Simulation summary

monoclinic ScNi$_8$P$_2$ [C2/m, monoclinic] by r²SCAN -> mean atoms-in-molecules (AIM) charge on Sc 1.69 e, mean atoms-in-molecules (AIM) charge on Ni -0.08 e, mean atoms-in-molecules (AIM) charge on P -0.53 e
monoclinic Li$_4$InTaO$_6$ [C2, monoclinic] by r²SCAN -> per-atom electron population of the occupied O(2p) states 5.1, VBM-referenced center of mass of the occupied O 2p partial DOS -1.78 eV
monoclinic Ba$_2$YF$_7$ [C2/c, monoclinic] by HSE06 -> computed bandgap energy 9.2 eV
Sr(N3)2 [Fddd] by r2SCANh -> ε$_{inf}$ 2.78, lowest optical phonon frequency at Γ 57 1/cm, maximum zone-center phonon frequency with LO-TO splitting 2281 1/cm
Hf$_{0.73}$Lu$_{0.16}$Al$_{0.11}$O$_{0.746}$N$_{0.746}$ glass by r2SCAN+rVV10 (remark: a learned potential made the glass) -> high-frequency dielectric constant 5.65, static dielectric constant ε$_0$ 25.7
monoclinic La$_8$AuAl$_2$ [C2/m, monoclinic] by r²SCAN -> intraband plasma frequency 2.15 eV, r.m.s. Fermi speed 2.58 ×10⁵ m/s, ρ$_{0λ}$ product 29.1 ×10⁻¹⁶ Ω m², ω$_p$,min 1.89 eV, largest principal plasma frequency 2.35 eV, ρ$_{0λ}$ along the best axis 25.3 ×10⁻¹⁶ Ω m²
Pt2AgCu3Al2 [R3m] by SevenNet-l3i5 (machine-learned potential) -> V/N 14 Å³/atom
orthorhombic W$_2$CoB$_2$ [Immm, orthorhombic] by r²SCAN -> DOS(E$_F$) 0.47 per eV per atom
orthorhombic La$_4$IrS$_3$ [Cmmm, orthorhombic] by r2SCAN+rVV10 -> DOS(E$_F$) 0.66 per eV per atom
hexagonal Li$_3$Sc$_3$SnGe$_2$ [P$\bar{6}$2m, hexagonal] by HSE06 -> computed bandgap energy 0.0 eV
monoclinic Bi$_2$SeCl$_2$ [C2/m, monoclinic] by r2SCAN+rVV10 -> mean atoms-in-molecules (AIM) charge on Bi 1.02 e, mean atoms-in-molecules (AIM) charge on Se -0.74 e, mean atoms-in-molecules (AIM) charge on Cl -0.65 e
orthorhombic V$_2$SiO$_4$ [Pnma, orthorhombic], double counting: following, bands: pbesol, kelvin: 600 by PBEsol+DMFT at 600 K -> percentage of magnetic-ion-derived states at the poorer edge of the DMFT gap E$_g$, reported as 0 if E$_g$ is zero or set by a wide band 0.00 %
ScRhIrIn [F-43m] by r²SCAN -> computed bandgap energy 0.0 eV
cubic PdAs$_3$ [Im$\bar{3}$, cubic] by r²SCAN -> R(450 nm) 51 %, R(550 nm) 54 %, R(633 nm) 53 %, R(650 nm) 52 %
amorphous Pr$_{0.6}$Ge$_{0.4}$O$_{1.7}$ in contact with GaN by r2SCAN with hybrid band edges (remark: a learned potential made the glass; this method failed a lab check: barrier for electrons; 4f levels left out) -> CBO (insulator relative to the semiconductor) 1.646 eV
MnAg2Au [Pmm2] by r²SCAN -> V/N 17 Å³/atom
Heusler ZrPd$_2$In by PBEsol -> bulk modulus B 157 GPa
trigonal LiBa$_3$Ru$_2$O$_9$ [P$\bar{3}$m1, trigonal] by HSE06 -> DOS near E$_F$ (about ±0.4 eV) 0.452 states/eV per atom
K$_3$OI(100) [Pm$\bar{3}$m]/SnS$_2$(0001) [P$\bar{3}$m1] heterostructure by r2SCAN+rVV10 with HSE06 band edges -> VBO (film relative to the substrate) 1.35 eV, CBO (film relative to the substrate) 1.42 eV
trigonal Fe$_{10}$Al$_6$B [P$\bar{3}$1m, trigonal] by r²SCAN -> shortest Fe–B distance 2.08 angstrom, Fe–Fe nearest-neighbor distance 2.37 angstrom, shortest Fe–Al distance 2.46 angstrom
ferroelectric lithium metatantalate [R3c, rhombohedral], lithium 1s core state, reference: lithium, in space group 229 by r²SCAN -> binding energy with respect to the top of the valence band 52.50 eV, chemical shift of the core level -2.20 eV, core-level binding energy shift due to initial-state effects -4.50 eV, final-state contribution to the core-level shift 2.30 eV
orthorhombic Mg$_3$ZnO$_4$ [Cmmm, orthorhombic], hydrogen at an interstitial site ($\mathrm{H_{i}}$), growth conditions most conducive to defect formation by r2SCAN with HSE06 band edges -> defect formation energy at mid-gap 1.92 eV
Pd20Au3Ge6 [Fm-3m], double counting: fixed, bands: pbesol, kelvin: 600 by PBEsol+DMFT at 600 K with a fixed double counting, paramagnetic -> energy gap from paramagnetic DMFT 0.0 eV, DMFT mass enhancement 1.03, Sommerfeld coefficient γ per formula unit from DMFT 22.5 mJ/(mol K²), long-time local moment from DMFT 0.00 Bohr magnetons, instantaneous local moment from dynamical mean-field theory 0.715 Bohr magnetons
cubic NiZn$_7$ [Fm$\bar{3}$m, cubic] by r²SCAN -> reflectance trough wavelength 490 nm, R$_{min}$ at the reflectivity dip 59 %